{"formula": "rhombohedral Ta₂W₃Ni", "sg": "R3̄m", "xc": "MACE-MPA-0 (machine-learned potential)", "conventional cell volume (hexagonal axes) [Å³]": 293.9, "number of atoms in the cell": 18}
{"formula": "tetragonal TaPt₄", "sg": "I4/m", "xc": "PET-OMAD-S (machine-learned potential)", "unit cell volume (Z = 2) [Å³]": 153.2, "volume per atom [Å³]": 15.32}
{"formula": "Rb2CaSnPo4", "sg": "Cmc21", "xc": "r2SCAN+rVV10", "conventional cell volume [Å³]": 1267, "number of atoms in the cell": 32}
{"formula": "rhombohedral Mn₂IrH₆", "sg": "R3̄m", "xc": "DFT-r2SCAN", "conventional cell volume (hexagonal axes, 27 atoms) [Å³]": 214.9}
{"formula": "triclinic Nb₄O₅S₅", "sg": "P1̄", "xc": "DFT-PBE", "unit cell volume [Å³]": 331.2, "number of formula units Z": 1}
{"formula": "monoclinic Rb₂DyErSe₄", "sg": "P2/m", "xc": "r2SCAN+rVV10", "unit cell volume [Å³]": 237.6, "number of atoms in the cell": 8}
{"formula": "rhombohedral In₄Al₃N₆As", "sg": "R3m", "xc": "PET-OMAD-S (machine-learned potential)", "unit-cell volume (hexagonal axes) [Å³]": 623.2, "number of atoms in the cell": 42, "volume per atom [Å³]": 14.84}
{"formula": "SbNi2GaO6", "sg": "R3", "xc": "DFT-HSE06", "cell volume V (hexagonal axes, 30 atoms) [Å³]": 307.6}
{"formula": "orthorhombic Mn₁₄FeGa", "sg": "Amm2", "xc": "DFT-PBEsol", "remark": "doubtful", "volume of the unit cell [Å³]": 337.4, "number of atoms in the cell": 32}
{"formula": "monoclinic Zn₂₄S₂₃", "sg": "Cm", "xc": "DFT-r2SCAN", "unit cell volume [Å³]": 1834, "number of formula units Z": 2}
{"formula": "MgZn2-type EuMg₂", "xc": "DFT-PBE", "cell volume (Z = 4) [Å³]": 348.7}
{"formula": "tetragonal Ba₂HfS₄", "sg": "I4/mmm", "xc": "r2SCAN+D3", "unit-cell volume [Å³]": 381.2, "number of atoms in the cell": 14, "volume per atom [Å³]": 27.23}
{"formula": "Na2O", "sg": "Fm-3m", "xc": "DFT-PBEsol", "unit cell volume (12 atoms) [Å³]": 167.7}
{"formula": "cubic HfAg₂Zn", "sg": "Fm3̄m", "xc": "rVV10", "unit cell volume [Å³]": 289.1, "number of formula units Z": 4}
{"formula": "orthorhombic TiCo", "sg": "Pnma", "xc": "MACE-MPA-0 (machine-learned potential)", "volume of the conventional unit cell (8 atoms) [Å³]": 106.7}
{"formula": "rhombohedral TaC", "sg": "R3̄m", "xc": "DFT-r2SCAN", "conventional cell volume (hexagonal axes) [Å³]": 206.3, "number of atoms in the cell": 18, "volume per atom [Å³]": 11.46}
{"formula": "Li2PbZn3O6", "sg": "P31m", "xc": "r2SCAN+rVV10", "unit cell volume (Z = 1) [Å³]": 143.3}
{"formula": "monoclinic Ta₄Nb₂C₅N", "sg": "Cm", "xc": "HISS", "volume of the unit cell (Z = 2) [Å³]": 268.7}
{"formula": "monoclinic RhBr₃", "sg": "C2/m", "xc": "HSE06+D3", "volume of the conventional unit cell [Å³]": 428.4, "number of formula units Z": 4}
{"formula": "Y4AuAsSe2", "sg": "P2/m", "xc": "DFT-PBEsol", "unit-cell volume (8 atoms) [Å³]": 190.1, "volume per atom [Å³]": 23.76}
{"formula": "cubic Ta₆NiPt", "sg": "Pm3̄", "xc": "DFT (LDA)", "volume of the conventional unit cell [Å³]": 128.7, "number of formula units Z": 1}
{"formula": "SnCdS2", "sg": "P3m1", "xc": "DFT-r2SCAN", "cell volume (4 atoms) [Å³]": 103.5, "volume per atom [Å³]": 25.87}
{"formula": "cubic CsTlCl₃", "sg": "Fm3̄m", "xc": "DFT-r2SCAN", "conventional cell volume (Z = 8) [Å³]": 1392}
{"formula": "cubic ZrAu₂Al", "sg": "Fm3̄m", "xc": "TM", "volume of the conventional unit cell (Z = 4) [Å³]": 284.4, "volume per atom [Å³]": 17.78}
{"formula": "tetragonal ZnCdGa", "sg": "P4/nmm", "xc": "DFT-PBEsol", "unit-cell volume (6 atoms) [Å³]": 109.5}
{"formula": "orthorhombic Mn₁₅O₁₆", "sg": "Cmmm", "xc": "r2SCAN+U", "cell volume V (62 atoms) [Å³]": 690.7, "volume per atom [Å³]": 11.14}
{"formula": "B2 AlIr", "sg": "Pm-3m", "xc": "optB88-vdW", "unit cell volume [Å³]": 27.50, "number of atoms in the cell": 2, "volume per atom [Å³]": 13.75}
{"formula": "triclinic K₂In₂I₅Br", "sg": "P1", "xc": "HISS+SOC", "unit-cell volume (10 atoms) [Å³]": 437.2, "volume per atom [Å³]": 43.72}
{"formula": "orthorhombic CeRuB₂", "sg": "Pnma", "xc": "DFT-PBE", "unit cell volume [Å³]": 206.1, "number of atoms in the cell": 16}
{"formula": "VNbC2", "sg": "R-3m", "xc": "MACE-MPA-0 (machine-learned potential)", "unit cell volume (hexagonal axes, Z = 3) [Å³]": 123.1}
{"formula": "trigonal Te", "sg": "P3121", "xc": "PET-MAD-S 1.6+D3(BJ) (machine-learned potential)", "unit-cell volume (3 atoms) [Å³]": 104.7}
{"formula": "orthorhombic Ag₉Au", "sg": "Pmmm", "xc": "DFT-r2SCAN", "unit cell volume (Z = 1) [Å³]": 173.2}